Calculated properties

titanium monosilicide (space group Cmmm, orthorhombic) was studied in DFT (PBEsol), where its unit-cell volume equals 56.66 Å³, its number of formula units Z equals 2 and its volume per atom equals 14.17 Å³.
monoclinic Ba<sub>2</sub>BiTaO<sub>6</sub> was studied in DFT (PBE), where its unit-cell volume equals 322.4 Å³ and its number of formula units Z equals 2.
Within r2SCAN+rVV10, RaAu<sub>2</sub>SnTe<sub>4</sub> (space group I222, orthorhombic) is found to have a unit-cell volume (Z = 2) of 566.2 Å³ and a volume per atom of 35.39 Å³.
Within r2SCAN+SOC, W<sub>3</sub>Mo<sub>3</sub>PtAg (space group Pmmm, orthorhombic) is found to have a unit-cell volume (8 atoms) of 125.0 Å³.
Within r2SCAN+rVV10, Tl<sub>2</sub>Te<sub>2</sub>Br (space group I4/mmm, tetragonal) is found to have a unit-cell volume of 338.6 Å³ and a number of atoms in the cell of 10.
Y5Zn (space group C2/m) was studied in DFT (r2SCAN), where its unit-cell volume equals 360.0 Å³ and its number of formula units Z equals 2.
Mg<sub>2</sub>Cd<sub>2</sub>SeS<sub>3</sub> (space group R3m, rhombohedral) was studied in DFT (r2SCAN), where its unit-cell volume (hexagonal axes) equals 596.2 Å³, its number of formula units Z equals 3 and its volume per atom equals 24.84 Å³.
Within r2SCAN+D3(BJ), Ge<sub>3</sub>S<sub>2</sub>Te<sub>4</sub> (space group P3m1, trigonal) is found to have a unit-cell volume of 226.8 Å³ and a number of formula units Z of 1.